Compound & Space group & Functional & Result \\
\hline
TaMnS$_4$ & P2/m & r2SCAN+rVV10 & J$_s$ 0.38 T; spin polarization P at the Fermi energy 51 % \\
Co5Ni4Ir & P1 & r2SCAN meta-GGA & J$_s$ 1.36 T; spin polarization P at the Fermi energy -59 % \\
Co$_2$Mn & Fd-3m & r2SCAN meta-GGA & J$_s$ 2.35 T; spin polarization P at the Fermi energy -67 % \\
Sn$_2$MnF$_6$ & C2/c & r2SCAN+U & J$_s$ 0.36 T \\
TiTaB & Cmcm & r2SCAN meta-GGA & J$_s$ 0.27 T; spin polarization P at the Fermi energy 8 % \\
FeCoRhZn & F-43m & r2SCAN meta-GGA & J$_s$ 1.13 T; spin polarization P at the Fermi energy -62 % \\
YZr2Rh & P4mm & r2SCAN meta-GGA & J$_s$ 0.099 T; spin polarization P at the Fermi energy 14 % \\
Rh$_6$FeTa & P4/mmm & r2SCAN meta-GGA & J$_s$ 0.41 T; spin polarization P at the Fermi energy 6 % \\
Mn$_3$Y$_2$Si$_5$ & Cm & r2SCAN meta-GGA & J$_s$ 0.003 T; spin polarization P at the Fermi energy -8 % \\
SnMn$_3$ & Pm-3n & r2SCAN meta-GGA & J$_s$ 0.66 T; spin polarization P at the Fermi energy -46 % \\
InSr$_2$ & P-62m & r2SCAN meta-GGA & J$_s$ 0.060 T; spin polarization P at the Fermi energy -46 % \\
Co$_2$SrSbF$_8$ & P-1 & r2SCAN+U & J$_s$ 0.35 T; spin polarization P at the Fermi energy -100 % \\
PdHgRbF$_6$ & C2 & r2SCAN meta-GGA & J$_s$ 0.067 T \\
Rb2Y2PaS6 & C2/m & r2SCAN+rVV10 & J$_s$ 0.036 T \\
RbCsAs & Pmma & r2SCAN+rVV10 & J$_s$ 0.030 T; spin polarization P at the Fermi energy -97 % \\
Rb2KUBr6 & C2/m & r2SCAN+U & J$_s$ 0.086 T \\
Sr3Fe2GeO9 & P-3m1 & r2SCAN+U & J$_s$ 0.57 T; spin polarization P at the Fermi energy -39 % \\
Sc$_2$YCa & P4mm & r2SCAN meta-GGA & J$_s$ 0.001 T; spin polarization P at the Fermi energy -4 % \\
Ti3Ni2In3 & P-62m & r2SCAN meta-GGA & J$_s$ 0.17 T; spin polarization P at the Fermi energy 24 % \\
ZrCr$_2$SbO$_8$ & Cmmm & r2SCAN+U & J$_s$ 0.44 T; spin polarization P at the Fermi energy 100 % \\
Co$_2$Te$_5$ & C2/c & r2SCAN meta-GGA & J$_s$ 0.069 T; spin polarization P at the Fermi energy 76 % \\
CrF$_{6}$TlZn & P312, #149 & r2SCAN+U & J$_s$ 0.24 T \\
cubic perovskite VBaO$_3$ & - & r2SCAN+U & J$_s$ 0.19 T; spin polarization P at the Fermi energy 100 % \\
NbCrAlO$_6$ & P4$_2$nm & r2SCAN+U & J$_s$ 0.26 T \\
VNi$_2$S$_3$ & P2$_1$/m & r2SCAN+rVV10 & J$_s$ 0.024 T; spin polarization P at the Fermi energy -17 % \\
MoTl$_2$KF$_6$ & Fm-3m & r2SCAN+U & J$_s$ 0.19 T \\
Ta$_2$Am$_5$O$_{12}$ & C2/m & r2SCAN meta-GGA & J$_s$ 1.28 T; spin polarization P at the Fermi energy 100 % \\
Mn3FeIr4 & Pmmm & r2SCAN meta-GGA & J$_s$ 0.047 T; spin polarization P at the Fermi energy 23 % \\
PbInNpBr6 & P-31c & r2SCAN+U & J$_s$ 0.13 T \\
Pt$_3$NiFe$_2$ & Cmmm & r2SCAN meta-GGA & J$_s$ 1.25 T; spin polarization P at the Fermi energy -63 % \\
Sr3Ni2PuO9 & P-3m1 & r2SCAN+U & J$_s$ 0.25 T; spin polarization P at the Fermi energy 100 % \\
MnPt$_{9}$Y$_{2}$ & P4/mmm, #123 & r2SCAN meta-GGA & J$_s$ 0.29 T; spin polarization P at the Fermi energy 6 % \\